Simulation summary

Within rVV10, an ultrathin sheet of SiSbTe3 [R-3, no. 148] (1 layer) is found to have a cleavage energy E$_{cl}$ of 0.37 J/m2.
In experiments on CuInS2 (chalcopyrite, I-42d), the surface electron affinity is 4.04 eV. Within HSE06, the (101) surface of chalcopyrite CuInS2 [I-42d] (ending in S over In, from the bulk band edges) is found to have a surface electron affinity χ of 4.70 eV.
Al$_{2}$AgY [No. 63] was studied in r2SCAN, where its bare Drude plasma energy equals 3.71 eV, its smallest eigenvalue of the unscreened plasma frequency tensor equals 3.45 eV, its lowest volume plasmon energy E$_{p}$ equals 13.94 eV, its solar absorptance of an opaque sample equals 44 %, its luminous transmittance of a 10 nm thick film equals 19 % and its spectral extent of optical hyperbolicity equals 0.00 eV.
Within r²SCAN+rVV10 with HSE06 band edges, the point defect Te$_{\mathrm{Zn}}$ in ordered Mg$_{0.5}$Zn$_{0.5}$Te [No. 115] (remark: further charges may be stable) is found to have a zero-phonon line for hole capture in charge state -2 of 1.55 eV, a relaxation energy E$_{rel}$ (hole capture, initial charge -2) of 0.31 eV, an average phonon energy ⟨ħω⟩ for hole trapping at a defect of charge -2 of 19 meV, a Huang–Rhys factor (lower bound) for hole capture in the -2 charge state of 16.8, a classical barrier for nonradiative hole capture in charge state -2 of 1.22 eV and an emission peak energy for radiative hole capture in charge state -2 of 1.24 eV.
Within HSE06, AlAgTeS [No. 9] is found to have a calculated E$_{gap}$ of 2.43 eV.
URb$_{2}$S$_{2}$Cl$_{4}$ [No. 12] was studied in r²SCAN+rVV10, where its enthalpy of formation equals -1.86 eV atom⁻¹.
Within AM05, AuNbTa [No. 129] is found to have an atomic volume of 17.3 Å³/atom.
FeHoSi [No. 129] was studied in r2SCAN, where its total moment (4f moments not included) equals 2.96 μB per formula unit, its magnetic polarization J with 4f moments omitted equals 0.64 T and its percent spin polarization at the Fermi level excluding 4f moments equals 12.